Calculated properties

According to HSEsol, ZnCdTe₂ (P4̄m2) has a volume of the conventional unit cell of 123.6 Å³, a number of formula units Z of 1 and a volume per atom of 30.90 Å³.
At the r²SCAN level, Sn₂ZnNiPt₂La₃ (Amm2) shows a unit cell volume of 407.5 Å³, a number of formula units Z of 2 and a volume per atom of 22.64 Å³.
According to r²SCAN, Sn₅Ni₃Ca₂ (Cmc2₁) has a conventional cell volume (40 atoms) of 809.6 Å³.
According to GGA-PBE, beta-Co has a unit cell volume (4 atoms) of 43.90 Å³.
At the GGA-PBE level, GaNiMg₂ (F4̄3m) shows a conventional cell volume (Z = 4) of 250.7 Å³.
According to r²SCAN, Ni₃La₂As (Fmmm) has a unit-cell volume of 960.0 Å³, a number of atoms in the cell of 48 and a volume per atom of 20.00 Å³.
At the MACE-MPA-0 (machine-learned potential) level, Ti₂Hf₂CaSr₂BaO₁₂ (R3m) shows a cell volume (hexagonal axes) of 807.0 Å³ and a number of formula units Z of 3.
According to r²SCAN, Cd₂Rb₂F₄BrCl (I4mm) has a cell volume V of 472.9 Å³, a number of atoms in the cell of 20 and a volume per atom of 23.64 Å³.
At the vdW-DF-cx level, V₂CaO₆ (C2/m) shows a cell volume V (Z = 2) of 250.4 Å³.
According to MACE-MPA-0 (machine-learned potential), AlPOS₃ (P1) has a unit cell volume (6 atoms) of 130.2 Å³.
According to GGA-PBEsol, PtNiZr₄Ge₂Si₂ (Cm) has a unit cell volume of 332.5 Å³, a number of formula units Z of 2 and a volume per atom of 16.62 Å³.
According to GGA-PBEsol, Ni2Pd2Sn3 (Amm2) has a conventional cell volume of 243.3 Å³ and a number of formula units Z of 2.
According to GGA-PBEsol, NbGe7C8 (P3m1) has a unit-cell volume of 194.5 Å³, a number of atoms in the cell of 16 and a volume per atom of 12.16 Å³.
At the PET-OMAD-S (machine-learned potential) level, In2Ga3P5 (R3m) shows a volume of the conventional unit cell (hexagonal axes) of 666.2 Å³ and a number of formula units Z of 3.
At the HSEsol level, PbCsI₂Br (Pnma) shows a cell volume V of 880.2 Å³ and a number of atoms in the cell of 20.
According to GGA-PBEsol, Co2GaGe (Fm-3m) has a unit cell volume of 186.8 Å³ and a number of formula units Z of 4.
According to MS2, Ta3Nb5 (Pmmm) has a unit cell volume of 143.2 Å³ and a number of formula units Z of 1.
According to r²SCAN, AlGaInAs₃ (Cm) has a unit cell volume of 294.6 Å³ and a number of atoms in the cell of 12.
According to r²SCAN, ZrHfSi₂S₂ (Imma) has a conventional cell volume of 404.0 Å³, a number of atoms in the cell of 24 and a volume per atom of 16.83 Å³.
At the GGA-PBE level, TaZrN₂ (P6₃/mmc) shows a unit cell volume (Z = 2) of 90.80 Å³ and a volume per atom of 11.35 Å³.
At the SevenNet-l3i5 (machine-learned potential) level, PbSn₃O₈ (Immm) shows a volume of the conventional unit cell of 314.9 Å³ and a number of atoms in the cell of 24.
According to MACE-MPA-0 (machine-learned potential), Hf₂C (P4₂/mnm) has a volume of the conventional unit cell (6 atoms) of 98.02 Å³ and a volume per atom of 16.34 Å³.
According to r2SCAN+rVV10, SnGeSi₂O₈ (C2) has a conventional cell volume of 339.0 Å³, a number of formula units Z of 2 and a volume per atom of 14.13 Å³.
At the r²SCAN level, YBiP₂O₈ (I4̄m2) shows a volume of the unit cell (Z = 2) of 300.7 Å³.